DFT results

DFT-LDA gives elemental fluorine (F) (space group I4/m, tetragonal) a wavenumber of the lowest-lying optical phonon at the Brillouin zone centre (negative if imaginary) of -98.98 cm⁻¹.
PET-OMat-S (machine-learned potential) predicts that ordered Ga0.25Al0.75P0.5Sb0.5 (space group P-4m2, tetragonal) has a wavenumber of the lowest-lying optical phonon at the Brillouin zone centre (negative if imaginary) of 55.22 cm⁻¹.
PET-OMat-S (machine-learned potential) predicts that MgMoAu2 (space group P4/mmm, tetragonal) has a wavenumber of the lowest-lying optical phonon at the Brillouin zone centre (negative if imaginary) of 71.74 cm⁻¹.
Stillinger-Weber (force field) predicts that ordered Cd0.75Hg0.25Se0.625Te0.375 (space group P3m1, trigonal) has a wavenumber of the lowest-lying optical phonon at the Brillouin zone centre (negative if imaginary) of 20.03 cm⁻¹.
r²SCAN gives ordered Mg0.4Cd0.4Zn0.2Te (space group I-4m2, tetragonal) a wavenumber of the lowest-lying optical phonon at the Brillouin zone centre (negative if imaginary) of 31.59 cm⁻¹, a directionally averaged lattice thermal conductivity κ_L at room temperature of 4.539 W m⁻¹ K⁻¹, a lattice thermal conductivity κ_⊥ (normal to c) at room temperature of 5.200 W m⁻¹ K⁻¹ and a directionally averaged lattice thermal conductivity at room temperature without isotope scattering of 4.649 W m⁻¹ K⁻¹.
SevenNet-l3i5 (machine-learned potential) predicts that Zr2Ni2Sn (space group Cmmm, orthorhombic) (+1.5% biaxial strain in the (010) plane) has a wavenumber of the lowest-lying optical phonon at the Brillouin zone centre (negative if imaginary) of 57.41 cm⁻¹.
PET-OMat-S (machine-learned potential) gives Nb3Pd2 (space group I4/mmm) (+3% biaxial strain in the (001) plane, other dimensions held) a wavenumber of the lowest-lying optical phonon at the Brillouin zone centre (negative if imaginary) of 62.23 cm⁻¹.
PET-MAD-S 1.6 (machine-learned potential) gives RbRaF6 (space group Pm-3, cubic) a wavenumber of the lowest-lying optical phonon at the Brillouin zone centre (negative if imaginary) of 99.94 cm⁻¹.
HSE predicts that GdVO4 (space group I41/a) has a wavenumber of the lowest-lying optical phonon at the Brillouin zone centre (negative if imaginary) of 112.0 cm⁻¹.
GGA-PBEsol gives ordered Mg0.6Zn0.4O (space group R-3m, rhombohedral) (+0.8% biaxial strain in the (0001) plane) a wavenumber of the lowest-lying optical phonon at the Brillouin zone centre (negative if imaginary) of 91.04 cm⁻¹, a directionally averaged lattice thermal conductivity κ_L at room temperature of 8.576 W m⁻¹ K⁻¹, a lattice thermal conductivity κ_⊥ (normal to c) at room temperature of 9.987 W m⁻¹ K⁻¹, a c-axis κ_lat at room temperature of 5.752 W m⁻¹ K⁻¹ and a directionally averaged lattice thermal conductivity at room temperature without isotope scattering of 8.769 W m⁻¹ K⁻¹.
r²SCAN gives In6AlN7 (space group I-4m2, tetragonal) a wavenumber of the lowest-lying optical phonon at the Brillouin zone centre (negative if imaginary) of 64.28 cm⁻¹, a directionally averaged lattice thermal conductivity κ_L at room temperature of 58.66 W m⁻¹ K⁻¹, a lattice thermal conductivity κ_⊥ (normal to c) at room temperature of 69.72 W m⁻¹ K⁻¹ and a directionally averaged lattice thermal conductivity at room temperature without isotope scattering of 59.11 W m⁻¹ K⁻¹.
GGA-PBEsol gives AgMg2Ga (space group R3m, rhombohedral) a wavenumber of the lowest-lying optical phonon at the Brillouin zone centre (negative if imaginary) of 63.74 cm⁻¹.
HSE gives CaTiPt2Sn (space group I-4m2, tetragonal) (on the lattice of CaTiPt2Al) a wavenumber of the lowest-lying optical phonon at the Brillouin zone centre (negative if imaginary) of 82.88 cm⁻¹.
GGA-PBEsol predicts that CoCu3 (space group R-3m, rhombohedral) has a wavenumber of the lowest-lying optical phonon at the Brillouin zone centre (negative if imaginary) of 88.85 cm⁻¹.
GGA-PBEsol predicts that Na2PbOTe (space group P4/mmm) has a wavenumber of the lowest-lying optical phonon at the Brillouin zone centre (negative if imaginary) of -184.5 cm⁻¹, a reflectance at 589 nm of 45.60 %, a refractive index at 589 nm of 4.182, a k (589 nm) of 1.975, a refractive index at 193 nm of 1.366 and a k (193 nm) of 1.630.
HSE06+D3 predicts that rhombohedral S (space group R-3) (at 2 GPa) has a wavenumber of the lowest-lying optical phonon at the Brillouin zone centre (negative if imaginary) of 99.53 cm⁻¹.
DFT-LDA gives β-SrBr2 (space group Fm-3m) a wavenumber of the lowest-lying optical phonon at the Brillouin zone centre (negative if imaginary) of 118.4 cm⁻¹.
r²SCAN gives Ag2CdZrTe4 (space group I-42m, tetragonal) a wavenumber of the lowest-lying optical phonon at the Brillouin zone centre (negative if imaginary) of 29.17 cm⁻¹.
GGA-PBEsol gives Ag2HSeI (space group P21/m) a wavenumber of the lowest-lying optical phonon at the Brillouin zone centre (negative if imaginary) of 19.14 cm⁻¹.
GGA-PBEsol predicts that Pt2CuAu (space group I4/mmm, tetragonal) has a wavenumber of the lowest-lying optical phonon at the Brillouin zone centre (negative if imaginary) of 96.10 cm⁻¹, a ρ_ab (phonon-limited, 300 K) of 10.81 μΩ·cm, a c-axis resistivity due to electron-phonon scattering at room temperature of 9.626 μΩ·cm, a λ_e-ph of 0.326 and an electronic mean free path at room temperature of 9.861 nm.
r²SCAN gives BaHgZn2Ga (space group Imm2, orthorhombic) (at 2 GPa) a wavenumber of the lowest-lying optical phonon at the Brillouin zone centre (negative if imaginary) of 48.58 cm⁻¹.
GGA-PBEsol gives MgAg2SnTe4 (space group I-4, tetragonal) a wavenumber of the lowest-lying optical phonon at the Brillouin zone centre (negative if imaginary) of 27.78 cm⁻¹.
r²SCAN+D3(BJ) predicts that Sn3ZnO4 (space group Amm2, orthorhombic) has a wavenumber of the lowest-lying optical phonon at the Brillouin zone centre (negative if imaginary) of 76.65 cm⁻¹.
rVV10 gives Ge3Bi2Se2Te4 (space group R3m) a wavenumber of the lowest-lying optical phonon at the Brillouin zone centre (negative if imaginary) of 24.68 cm⁻¹.